r2SCAN+rVV10 predicts that Ca2Zn3Ge (P-6m2, hexagonal) has a unit cell volume of 125.6 Å³, a number of atoms in the cell of 6 and a volume per atom of 20.93 Å³.